First-principles data

At the MACE-MPA-0 (machine-learned potential) level, MgZn2Te3 (space group P-3m1) shows a unit cell volume of 148.7 Å³ and a number of atoms in the cell of 6.
At the DFT (PBEsol) level, K$_{3}$SiCl$_{7}$ (space group P4/mbm) shows a unit cell volume of 580.4 Å³, a number of formula units Z of 2 and a volume per atom of 26.38 Å³.
According to DFT (r2SCAN), Cr2SeS2 (space group C2/c) has a unit cell volume of 360.8 Å³, a number of formula units Z of 4 and a volume per atom of 18.04 Å³.
At the DFT-LDA level, SrMoF$_{6}$ (strontium molybdenum fluoride) (space group P312) shows a unit cell volume (Z = 1) of 124.3 Å³.
At the vdW-DF2 level, Ti$_{4}$SiC$_{2}$As (space group P-6m2) shows a unit cell volume (8 atoms) of 112.1 Å³.
According to DFT (r2SCAN), Ag5(BF4)2F4 (space group P-1) has a unit cell volume (Z = 1) of 249.3 Å³.
At the SevenNet-l3i5 (machine-learned potential) level, TiCu$_{3}$Zn$_{4}$ intermetallic (space group P4/mmm) (remark: doubtful: it relaxed to a cell whose proportions differ from the given one's by over 8%) shows a unit cell volume (8 atoms) of 110.9 Å³ and a volume per atom of 13.87 Å³.
At the DFT (r2SCAN) level, LiTcGa$_{2}$ intermetallic (space group Fm-3m) shows a unit cell volume (16 atoms) of 221.4 Å³.